compound  space group  method  remark  result
strontium lead tin oxide SrPb2SnO  P4/mmm  LAK  -  unit cell volume 136.4 Å³; number of formula units Z 1
C6H2F4O2  P21/c  MACE-MPA-0+D3(BJ) (machine-learned potential)  doubtful: it relaxed to a cell whose proportions differ from the given one's by over 8%  unit cell volume (28 atoms) 303.1 Å³
Zr6Ti4CuAg  I4/mmm  DFT (r2SCAN)  -  unit cell volume (24 atoms) 475.2 Å³; volume per atom 19.80 Å³
P2S4Se  C2/c  DFT (r2SCAN)  -  unit cell volume (28 atoms) 758.5 Å³
C2NNb6  P312  optB88-vdW  -  unit cell volume (9 atoms) 125.9 Å³; volume per atom 13.99 Å³
zirconium vanadium oxide ZrVO4  P-3m1  PBE+D3(BJ)  -  unit cell volume 75.89 Å³; number of formula units Z 1
aluminum antimonide (AlSb)  P4_2/mnm  r²SCAN+D4  -  unit cell volume 245.9 Å³; number of formula units Z 4
La-Sc-Ni compound La2Sc3Ni5  P2_1/m  DFT (r2SCAN)  -  unit cell volume (40 atoms) 738.4 Å³
C14 Ru2Sc  -  DFT (PBEsol)  -  unit cell volume (Z = 4) 190.2 Å³; volume per atom 15.85 Å³
AgAu2BiO  I4/mmm  r²SCAN+rVV10  -  unit cell volume (Z = 4) 369.6 Å³
ZnGa2GeAs4  I-42m  r²SCAN+rVV10  -  unit cell volume 358.1 Å³; number of atoms in the cell 16
barium titanium selenide Ba2Ti3Se8  C2/m  DFT (PBEsol)  -  unit cell volume (Z = 2) 710.9 Å³
UO3  P6/mmm  DFT (PBEsol)  -  unit cell volume (4 atoms) 53.42 Å³
calcium yttrium lithium sulfide CaYLiS3  C2/m  SevenNet-l3i5 (machine-learned potential)  -  unit cell volume (24 atoms) 514.6 Å³; volume per atom 21.44 Å³
C2GeNi4Sc2Si  Amm2  DFT (r2SCAN)  -  unit cell volume 249.0 Å³; number of formula units Z 2
Fe-Co-In-Ga compound Fe4Co8InGa3  Pm-3m  PET-OMat-S (machine-learned potential)  -  unit cell volume 193.6 Å³; number of formula units Z 1
As3Nb3PSb2Ta3  C2  PET-OMat-S (machine-learned potential)  -  unit cell volume 449.6 Å³; number of formula units Z 2
Nb-Mo compound NbMo  Pm-3m  DFT (PBEsol)  -  unit cell volume 32.61 Å³; number of atoms in the cell 2
terbium ruthenium osmium silicide Tb18RuOs35Si36  C2  DFT (r2SCAN)  -  unit cell volume 3004 Å³; number of atoms in the cell 180; volume per atom 16.69 Å³
Cu-In compound CuIn  P3m1  PET-MAD-S 1.6 (machine-learned potential)  doubtful: it relaxed to a cell whose proportions differ from the given one's by over 8%  unit cell volume 73.19 Å³; number of atoms in the cell 4
Sr3Sn5  Cmcm  DFT (r2SCAN)  -  unit cell volume 1017 Å³; number of formula units Z 4; volume per atom 31.77 Å³
CCsNO  Pnma  MACE-MPA-0 (machine-learned potential)  -  unit cell volume 403.3 Å³; number of atoms in the cell 16; volume per atom 25.21 Å³
Zr  Fm-3m  DFT (r2SCAN)  -  unit cell volume (4 atoms) 93.31 Å³
MnPd3O8  R-3m  DFT (r2SCAN)  -  unit cell volume (hexagonal axes, Z = 3) 449.3 Å³